CuHg2AlTe4 [Pmn21] | r2SCAN+rVV10 | convex hull distance ΔE_hull 7 meV/atom | crystal binding energy relative to isolated atoms 2.69 eV/atom | crystallographic density D_x 6.80 g/cm³ | heat of formation with spin-orbit effects included -0.275 eV/atom
monoclinic In2PbBr4 [C2/m, no. 12] | r2SCAN+rVV10 | convex hull distance ΔE_hull 41 meV/atom | crystal binding energy relative to isolated atoms 2.89 eV/atom | crystallographic density D_x 5.47 g/cm³ | heat of formation with spin-orbit effects included -0.795 eV/atom
monoclinic GaTcLi2H6 [Cm, no. 8] | r2SCAN meta-GGA | convex hull distance ΔE_hull 38 meV/atom | crystal binding energy relative to isolated atoms 2.88 eV/atom | crystallographic density D_x 2.92 g/cm³
tetragonal PbFrCl3 [P4/mbm, no. 127] | r2SCAN+rVV10 | convex hull distance ΔE_hull 2 meV/atom | crystallographic density D_x 5.04 g/cm³ | heat of formation with spin-orbit effects included -1.742 eV/atom
tetragonal MnAgF6 [I4/mmm, no. 139] | r2SCAN+U | convex hull distance ΔE_hull 58 meV/atom | crystallographic density D_x 3.62 g/cm³
monoclinic Pb5GeBr12 [C2/m, no. 12] | r2SCAN+rVV10 | convex hull distance ΔE_hull 41 meV/atom | crystal binding energy relative to isolated atoms 3.01 eV/atom | crystallographic density D_x 5.60 g/cm³ | heat of formation with spin-orbit effects included -0.853 eV/atom
monoclinic KZnO2Cl3 [P2_1/c, no. 14] | r2SCAN+rVV10 | convex hull distance ΔE_hull 29 meV/atom | crystal binding energy relative to isolated atoms 3.03 eV/atom | crystallographic density D_x 2.28 g/cm³
triclinic C38H28N2O8 [P-1, no. 2] | r2SCAN+rVV10 | convex hull distance ΔE_hull 195 meV/atom | crystal binding energy relative to isolated atoms 5.35 eV/atom | crystallographic density D_x 1.44 g/cm³
monoclinic VThO4F [C2/m, no. 12] | r2SCAN meta-GGA | convex hull distance ΔE_hull 0.0 meV/atom | crystal binding energy relative to isolated atoms 6.71 eV/atom | crystallographic density D_x 5.27 g/cm³ | heat of formation with spin-orbit effects included -3.442 eV/atom
monoclinic SnAl4S7 [Pc, no. 7] | r2SCAN meta-GGA | convex hull distance ΔE_hull 0.0 meV/atom | crystal binding energy relative to isolated atoms 4.33 eV/atom | crystallographic density D_x 2.68 g/cm³ | heat of formation with spin-orbit effects included -1.133 eV/atom
Cs6SF4 [Cmcm] | r2SCAN+rVV10 | convex hull distance ΔE_hull 25 meV/atom | crystal binding energy relative to isolated atoms 3.47 eV/atom | crystallographic density D_x 4.57 g/cm³
MgMnN2 [R-3m] | r2SCAN meta-GGA | convex hull distance ΔE_hull 0.0 meV/atom | crystal binding energy relative to isolated atoms 4.48 eV/atom | crystallographic density D_x 4.92 g/cm³